Simulation summary

Calculations on yttrium niobate in P2/c with DFT (r2SCAN) yield a net magnetic moment of 0.00 μB per formula unit. Calculations on Mg₉Y in R3̄m with DFT (r2SCAN) yield a net magnetic moment of 0.00 μB per formula unit.